First-principles data

r2SCAN gives Ba₂Ca₁₃Pt₆In₃ (C2/m, #12) a volume of the conventional unit cell of 2783 Å³ and a number of atoms in the cell of 96.
HSE06 gives MgAg₂SnTe₄ (I4̄, #82) a volume of the conventional unit cell of 539.3 Å³, a number of formula units Z of 2 and a volume per atom of 33.71 Å³.
PBE+U predicts that KGd₂Cu₃S₅ (Cmcm, #63) has a volume of the conventional unit cell (44 atoms) of 922.7 Å³ and a volume per atom of 20.97 Å³.
SevenNet-l3i5 (machine-learned potential) predicts that PbZrO₃ (Amm2, #38) has a volume of the conventional unit cell of 152.4 Å³ and a number of formula units Z of 2.
HSE06 predicts that Cs₃As (P6₃cm, #185) has a volume of the conventional unit cell (Z = 6) of 1173 Å³.
HSE06 predicts that La₂Fe₂AlSiC (Cm, #8) has a volume of the conventional unit cell (Z = 2) of 253.0 Å³.
MACE-MPA-0 (machine-learned potential) predicts that Pa₂SO₃ (Pn3̄m, #224) has a volume of the conventional unit cell (12 atoms) of 190.7 Å³.
r2SCAN gives SrPd2Al (R-3m) a volume of the conventional unit cell (hexagonal axes) of 265.3 Å³ and a number of formula units Z of 3.
MACE-MPA-0 (machine-learned potential) gives Al₂InGaSe₆ (R3, #146) a volume of the conventional unit cell (hexagonal axes) of 673.9 Å³, a number of formula units Z of 3 and a volume per atom of 22.46 Å³.
r2SCAN predicts that Mg₂MnH₇ (P4₂nm, #102) has a volume of the conventional unit cell (Z = 2) of 145.6 Å³ and a volume per atom of 7.280 Å³.
BEEF-vdW gives SrMg₈Ga₄ (I4/mmm, #139) a volume of the conventional unit cell (Z = 2) of 580.6 Å³ and a volume per atom of 22.33 Å³.
r²SCAN+rVV10 gives LiYSe₂ (R3̄m, #166) a volume of the conventional unit cell (hexagonal axes, Z = 3) of 273.8 Å³.
PBEsol predicts that AlBNSb (R3m, #160) has a volume of the conventional unit cell (hexagonal axes) of 173.1 Å³, a number of formula units Z of 3 and a volume per atom of 14.43 Å³.
r²SCAN+U predicts that TlBaSrYCu2O7 (Pm) has a volume of the conventional unit cell of 180.7 Å³ and a number of atoms in the cell of 13.
PBEsol gives Fe₁₂CoNi₃ (Pm3̄m, #221) a volume of the conventional unit cell (Z = 1) of 177.2 Å³.
r2SCAN gives NbCu₃ (Pmmn, #59) a volume of the conventional unit cell (Z = 2) of 104.9 Å³.
optB86b-vdW predicts that LiAu₂SbS₄ (I4̄, #82) has a volume of the conventional unit cell of 366.4 Å³ and a number of atoms in the cell of 16.
PBE gives W₂AuAl₅ (P4/mmm, #123) a volume of the conventional unit cell of 125.8 Å³, a number of atoms in the cell of 8 and a volume per atom of 15.72 Å³.
r2SCAN gives Ag2InF5 (Immm) a volume of the conventional unit cell (Z = 2) of 237.6 Å³.
PET-OMat-S (machine-learned potential) predicts that Mg₆ZnGa (P4/mmm, #123) has a volume of the conventional unit cell of 163.0 Å³ and a number of formula units Z of 1.
r2SCAN gives La₄O₂Te₃S (Cm, #8) a volume of the conventional unit cell (20 atoms) of 542.3 Å³.
PET-OMat-S (machine-learned potential) gives Ti₃AlTe₆ (R3̄, #148) a volume of the conventional unit cell (hexagonal axes) of 785.5 Å³, a number of formula units Z of 3 and a volume per atom of 26.18 Å³.
PBE predicts that Ta₂Nb₃P₅ (R3̄m, #166) has a volume of the conventional unit cell (hexagonal axes) of 487.8 Å³ and a number of formula units Z of 3.
PBEsol gives BaAgZn₂Ga (Imm2, #44) a volume of the conventional unit cell (Z = 2) of 217.9 Å³.